Simulation summary

When Pd3AgSn (R3m) is calculated with GGA-PBEsol, the unit cell volume (hexagonal axes) is 250.1 Å³, the number of atoms in the cell is 15 and the volume per atom is 16.68 Å³.

When La2PdCuAl4 (Amm2) is calculated with N12, the unit cell volume is 327.5 Å³ and the number of atoms in the cell is 16.

We ran PET-MAD-S 1.6 (machine-learned potential) on Ba2SrPbSe4 (P2/m) and found that its unit cell volume is 265.2 Å³ and its number of formula units Z is 1.

When NaMgAs (P-6m2) is calculated with GGA-PBEsol, the unit cell volume is 76.71 Å³, the number of atoms in the cell is 3 and the volume per atom is 25.57 Å³.

When ScNbO4 (C2/m) is calculated with r²SCAN, the unit cell volume is 328.9 Å³, the number of formula units Z is 4 and the volume per atom is 13.71 Å³.

When hexagonal close-packed W is calculated with GGA-PBE, the unit cell volume is 32.89 Å³ and the number of atoms in the cell is 2.

When ZrTi3Nb2N6 (P4/mmm) is calculated with GGA-PBEsol, the unit cell volume (12 atoms) is 122.2 Å³.

When YbSnWO6 (P4mm) is calculated with GGA-PBEsol, the unit cell volume (Z = 1) is 119.6 Å³.

When Ti6Al2C (Fm-3m) is calculated with r²SCAN, the unit cell volume (36 atoms) is 556.9 Å³.

When Fe5NiO8 (R-3m) is calculated with GGA-PBE (remark: not the ground state; doubtful), the unit cell volume (hexagonal axes, Z = 3) is 413.8 Å³.

When RbAuS2 (Cmcm) is calculated with HSE, the unit cell volume (Z = 4) is 560.3 Å³.

When fcc Ir (Fm-3m) is calculated with GFN1-xTB (tight binding), the unit cell volume (4 atoms) is 60.97 Å³.

We ran r²SCAN on SrAgIn4 (Cmcm) and found that its unit cell volume is 621.8 Å³ and its number of atoms in the cell is 24.

When Cu3PSe4 (I-42m) is calculated with r²SCAN, the unit cell volume is 327.0 Å³ and the number of formula units Z is 2.

When Ac3AlN (Pm-3m) is calculated with r²SCAN, the unit cell volume is 150.6 Å³, the number of formula units Z is 1 and the volume per atom is 30.12 Å³.

We ran r²SCAN on Nb4GaGeC2 (P-6m2) and found that its unit cell volume is 115.3 Å³ and its number of formula units Z is 1.

We ran GGA-PBEsol on Zn6Te2SSe3 (C2) and found that its unit cell volume is 565.7 Å³, its number of atoms in the cell is 24 and its volume per atom is 23.57 Å³.

When Sc4Ag2NiAl (R-3m) is calculated with HSEsol+SOC, the unit cell volume (hexagonal axes, 24 atoms) is 441.0 Å³.

We ran MACE-MPA-0 (machine-learned potential) on HfZrAu2Al2 (Amm2) (remark: doubtful: it relaxed to a cell whose proportions differ from the given one's by over 8%) and found that its unit cell volume is 221.6 Å³, its number of atoms in the cell is 12 and its volume per atom is 18.47 Å³.

We ran r²SCAN on LaRhSn (P-62m) and found that its unit cell volume (Z = 3) is 207.3 Å³ and its volume per atom is 23.03 Å³.

We ran r²SCAN on KAu3Te2 (C2/m) and found that its unit cell volume (24 atoms) is 652.1 Å³.

When InGaAlAs3 (Cm) is calculated with LDA, the unit cell volume is 286.8 Å³ and the number of atoms in the cell is 12.

We ran GGA-PBEsol on LiCoO2 (P6_3/mmc) and found that its unit cell volume is 64.97 Å³ and its number of atoms in the cell is 8.

We ran r²SCAN on Hf3PtC (P4/mmm) and found that its unit cell volume is 83.85 Å³ and its number of atoms in the cell is 5.